Calculated properties

Fm-3m TiN(100) on I4/mcm BaTe2(101) by r2SCAN+rVV10 => shortest film–substrate distance 2.72 Å, interfacial dipole -1.52 eV
TiSiO4 (space group Cmmm), strained +4.5% in shear between [010] and [001] by GGA-PBEsol => lowest ω_opt(Γ) (< 0 if imaginary) 86.97 1/cm, Tr(κL)/3 at 300 K 23.20 W/(m K), Tr(κL)/3 at 300 K with zero isotopic mass variance 23.36 W/(m K)
Fm-3m Co2FeAl(111) on P63mc CdS(10-10) by r2SCAN+rVV10 => shortest film–substrate distance 2.17 Å, interfacial dipole -0.981 eV
BaHfF6 (space group Cmme), aluminum on the hafnium site (Al_{Hf}) by r2SCAN with HSE06 band edges (remark: further charges may be stable) => transition level ε(0/−) measured from the VBM 3.35 eV, transition level ε(0/−) measured down from the CBM 6.17 eV
CdSnVF6 (space group P-31c) by r2SCAN + SOC => MCA constant 0.0082 MJ/m³, spin magnetisation 0.25 T
TiNi6Zn (space group P4/mmm), compare: mixture by LDA against the same mixture relaxed again => formation energy with respect to competing phases (LDA) -3 meV per atom
AgCrO3F (space group C2/m) by r2SCAN shifted to the HSE06 gap => refractive index n (λ → ∞) 2.17, electronic dielectric constant 4.70, real refractive index (589 nm) 2.33, long-wavelength Δn 0.364, birefringence at a wavelength of 589 nm 0.461, Abbe no. 8.2
In3AlO6 (space group R-3, no. 148), Sm substitutional on In, in the growth that favours it most by r2SCAN with HSE06 band edges => E_form at the VBM (q = 0) 0.92 eV
BiITe on PtSeS by r2SCAN+rVV10 with HSE06 band edges => conduction band offset (BiITe relative to PtSeS) -0.143 eV
MgCdO2 (space group Cm), lithium on the magnesium site (Li_{Mg}), 2a site at (0, 0, 0) by r2SCAN with HSE06 band edges => number of unpaired electrons in the +1 charge state 0.00, number of unpaired electrons in the 0 charge state 1, number of unpaired electrons in the -1 charge state 0.00
Ti6Cu4In5Pb (space group Amm2) by HSE (remark: doubtful: the cell and its end members may not have kept one structure) => ΔH_mix relative to Ti3Cu2In3 (P-62m) and Ti3Cu2Pb3 (P-62m) -11.41 meV per atom
Cu2HgSiTe2Se2 (space group C2) by r2SCAN + SOC (remark: The undoped crystal's own electrons and holes change the coefficient by 10 μV/K or more up to 10¹⁹ per cm³ at 600 K and up to 10²⁰ at 900 K, and the second set's often at heavier doping and lower temperature too. Those values, of which some even have their sign reversed, hang on the gap, and on giving electrons and holes the same relaxation time. r2SCAN usually makes a gap too narrow. HSE06 gives these bands a gap of 0.76 eV) => relaxation-time-normalized conductivity at 300 K (undoped, third-highest principal value) 0.013 ×10¹⁸ per Ω m s, relaxation-time-normalized conductivity at 600 K (undoped, third-highest principal value) 0.26 ×10¹⁸ per Ω m s, relaxation-time-normalized conductivity at 900 K (undoped, third-highest principal value) 0.98 ×10¹⁸ per Ω m s
VPt2 contact to 4H-SiC (0001) by r2SCAN with HSE06 band edges (remark: this method failed its lab check) => barrier height ΦBn 1.79 eV, barrier height ΦBp 1.34 eV
interface between Ca3Pt and amorphous ZrO2 by r2SCAN with HSE06 band edges (remark: a learned potential made the glass; doubtful) => barrier height ΦBp 4.40 eV
Ta2SeS2 (space group P21/m) by r²SCAN => L* 65, CIELAB a* -2, CIE 1976 b* coordinate -2, CIE 1976 a,b chroma 3
EuTiSbO6 (space group P312) by r²SCAN => volume 12.9 A^3/atom
Hf3Ni4Sb2As2 (space group I-42m) by r²SCAN => minimum Hf–Ni interatomic distance 2.49 Å, minimum Ni–Sb interatomic distance 2.52 Å, minimum Ni–As interatomic distance 2.53 Å
CaCo2SiB (space group I4mm) by r²SCAN => ε′(633 nm) 0.99, imaginary part of the dielectric function at 633 nm 13
BiPaMoO6 (space group P-31c) by r²SCAN => principal component of the electric field gradient at the bismuth site -5.08 ×10²¹ V/m², electric field gradient asymmetry η at the bismuth nucleus 0.00, absolute value of eQV_zz/h at the bismuth nucleus 51.8 MHz, highest Bi NQR frequency 8.63 MHz, principal component of the electric field gradient at the molybdenum site 14.4 ×10²¹ V/m², electric field gradient asymmetry η at the molybdenum nucleus 0.00
YScCu2As4 (space group P4mm) by r²SCAN => volume-normalized absorption cross section of a small nanosphere in water (400–700 nm) 15 μm²/μm³, volume-normalized absorption cross section of a small nanosphere in water (700–1350 nm) 5.5 μm²/μm³
ScGe (010)/ScSi (010) junction, coincidence cell 3 by r2SCAN+rVV10 => work of separation W_sep 2.65 J m-2, shortest film–substrate distance 2.73 Å, work function of ScGe minus that of ScSi 0.149 eV
BiRhTeO6 (space group P-31c) by r²SCAN => elastic tensor component C11 279 GPa, elastic tensor component C12 141 GPa, elastic tensor component C13 109 GPa, elastic tensor component C33 170 GPa, elastic tensor component C44 75.7 GPa, elastic tensor component C15 15.1 GPa
CsCoF3 (space group C2/m) by r2SCAN+U => ⟨ωph⟩ 207 1/cm, ΘD from the first moment of the phonon DOS 398 K, widest phononic band gap 13 1/cm, zero-point vibrational energy 38.6 meV per atom, specific heat at constant volume at 298 K 0.452 J/(g K)
BaSrCrO4 (space group P21/m) by r2SCAN+U => convex hull distance ΔE_hull 49 meV per atom, D_calc 4.77 g cm⁻³